Simulation summary

O3-NaScO2 in R-3m by DFT-r2SCAN → magnetic moment per formula unit 0.00 μB
RbAc$_{2}$CuSe$_{4}$ in Cmcm by DFT-r2SCAN → total magnetic moment 0.00 μB/formula unit
LiFe$_{6}$Ge$_{6}$ in P6/mmm by DFT-r2SCAN → net moment per formula unit 0.00 μB
L12 Fe$_{3}$Pt in Pm-3m by vdW-DF2 → magnetic moment per formula unit 8.53 μB
LiGaS$_{2}$ in I-42d by r2SCAN+rVV10 → magnetic moment 0.00 μB/formula unit
HfZr$_{5}$N$_{4}$ in C2/m by DFT-r2SCAN → total spin moment 0.00 μB per formula unit
CsCO$_{2}$N$_{4}$ in P-1 by DFT-r2SCAN → net moment per formula unit 0.00 μB
HgIn$_{4}$Te$_{3}$ in P2/c by HSEsol → net magnetic moment 0.00 μB per formula unit
Rb6TiVO7 in Pc by DFT-r2SCAN (remark: another spin order may be lower) → total spin moment 1.01 μB/formula unit
BaPdSn in P4/nmm by DFT-r2SCAN → total magnetic moment 0.00 μB/formula unit
CrPt$_{2}$Sn$_{4}$ in R-3m by DFT-r2SCAN → magnetic moment 3.67 μB per formula unit
TiMn$_{2}$O$_{6}$ in P-31m by DFT-HSE06 (remark: not the ground state) → total spin moment per formula unit 6.00 μB
CsTi$_{2}$Cl$_{7}$ in P2/c by r2SCAN+U+rVV10 → M$_{tot}$ 0.00 μB per formula unit
CoIr$_{2}$ in Immm by DFT-r2SCAN (remark: the magnetic order is undecided) → magnetic moment 1.63 μB per formula unit
NaCa$_{2}$GdTe$_{4}$ in I4/mmm by r2SCAN+rVV10 → magnetic moment 0.00 μB per formula unit
FeTe$_{5}$ in Cmmm by DFT-PBEsol (remark: another spin order may be lower) → total spin moment per formula unit 1.59 μB